DFT results

Q: What does r2SCAN+SOC give for electrons in TlBa2(OH)7 (C2/c)?
A: The thermopower S with 1e+18 carriers/cm³ at room temperature is -411 uV/K, the thermopower S with 1e+19 carriers/cm³ at room temperature is -220 uV/K and the thermopower S with 1e+20 carriers/cm³ at room temperature is -73 uV/K.

Q: What does r²SCAN give for the (010) facet of La3Os (Pnma, #62) (terminated by La over LaOs)?
A: The scalar surface stress ½ Tr f (positive if tensile) is 0.6 N/m.

Task: estimate the optB88-vdW result for ScYZn6 (P4/mmm, #123).
Answer: average DOS within approximately ±0.2 eV of the Fermi level 0.328 states/eV per atom

Q: What does a learned potential, harmonic, on a structure that the potential relaxed and DFT didn't give for BeCoGe (F-43m, #216)?
A: The lowest zone-center optical phonon frequency (MLIP, imaginary shown as negative) is 261 cm-1, the highest Γ-point phonon frequency without LO-TO splitting (machine-learning potential) is 329 cm-1, the minimum phonon frequency over cell-doubling q-points with a machine-learned interatomic potential (negative values denote imaginary frequencies) is -76 cm-1, the wavenumber of the largest imaginary mode from a machine-learned force field (written as negative, 0 if absent) is -90 cm-1 and the upper limit of the phonon spectrum predicted by an ML potential is 353 cm-1.

Q: What does r²SCAN give for FePt9Y2 (P4/mmm, #123)?
A: The Vzz(Fe) is -1.63 ×10²¹ V/m² and the asymmetry parameter η of the Fe EFG tensor is 0.00.

Q: What does r2SCAN+rVV10 give for GeI8In2 (C2/m, #12)?
A: The unsigned quadrupole coupling constant (QCC) of Ge is 10.2 MHz and the max. NQR freq. (Ge) is 1.68 MHz.

Task: estimate the r²SCAN result for Ga2Hg3V2Zn (Fmmm, #69).
Answer: mass density 11.28 g/cm3, average nearest-neighbour interatomic distance 2.825 angstrom, lattice parameter a 7.968 angstrom, cell parameter along the b axis 8.014 angstrom, lattice parameter c 8.376 angstrom and average bond length from Zn to its 12 closest atoms 2.871 angstrom

Task: estimate the r²SCAN result for Ba5Mg (P4/mmm, #123).
Answer: μ_Mg 0.14 Bohr magnetons

Task: estimate the HSE06 result for an oxygen vacancy complexed with an aluminum vacancy in rhombohedral AlLaO3 (R-3c, #167) (remark: the host may rearrange around v_Al–v_O(+2); a level of v_Al–v_O may be missing).
Answer: E_bind (V_Al (q = 0) + V_O (q = +2) → (V_Al–V_O) (q = +2), isolated defects minus complex) 1.64 eV

Task: estimate the r2SCAN+U result for B4BiCr3O12 (R32, #155).
Answer: μ_Cr 2.43 Bohr magnetons

Task: estimate the r2SCAN+rVV10 result for Ga2Se3 (I41md, #109).
Answer: specific heat at constant volume at 298 K 0.312 kJ/(kg K)

Q: What does r²SCAN give for SrRu2Si2 (I4/mmm)?
A: The volume per atom is 18 Å³/atom.